First-principles data

Compound, Space group, Method, Unit cell volume (16 atoms) [Å³]
orthorhombic barium nickel oxide BaNiO2, Cmcm, r²SCAN+U+rVV10, 247.2